Calculated properties

r2SCAN gives cubic Sc$_3$MgIr$_4$ (Im-3m) a total magnetic moment of 0.00 μB/formula unit.

r2SCAN+rVV10 predicts that 2H-SiC (P63mc) has a total magnetic moment of 0.00 μB/formula unit.

r2SCAN predicts that NaIn (Fd-3m) has a total magnetic moment of 0.00 μB/formula unit.

r2SCAN predicts that tetragonal Nd$_4$NiGa$_{18}$ (I4/mmm) (remark: 4f moments left out) has a total magnetic moment of 0.00 μB/formula unit.

r2SCAN gives monoclinic Li$_4$Sr$_3$Si$_2$N$_6$ (C2/m) a total magnetic moment of 0.00 μB/formula unit.

r2SCAN gives trigonal Mg$_2$CoF$_6$ (P-31c) (remark: another spin order may be lower) a total magnetic moment of 3.00 μB/formula unit.

MN15-L gives tetragonal Hf$_2$FeIr (P4/mmm) a total magnetic moment of 1.01 μB/formula unit.

MS1 predicts that orthorhombic NbRhCo$_2$Ni$_2$ (Imm2) (remark: another spin order may be lower) has a total magnetic moment of 4.39 μB/formula unit.

r2SCAN+U predicts that triclinic Fe$_7$O$_{12}$ (P-1) has a total magnetic moment of 4.00 μB/formula unit.

r2SCAN gives tetragonal CaThSb$_2$ (P4/mmm) a total magnetic moment of 0.00 μB/formula unit.

r2SCAN+U predicts that SrLaNiRuO6 (Pc) has a total magnetic moment of 0.00 μB/formula unit.

PBEsol+SOC gives tetragonal UNi$_2$As$_2$ (P4/nmm) (remark: other calculations of this phase find no net moment) a total magnetic moment of 1.73 μB/formula unit.